{"compound": "K2BeSnS4", "space_group": "I-4", "method": "r2SCAN+rVV10", "EFG tensor eigenvalue Vzz for S [×10²¹ V/m²]": 13.6, "EFG asymmetry (S)": 0.21, "magnitude of CQ(S) [MHz]": 22.9, "highest-frequency S NQR line [MHz]": 11.5}
{"compound": "MgIn4Bi3", "space_group": "P-1", "method": "HSE06", "theoretical energy gap including spin-orbit interaction [eV]": 0.00}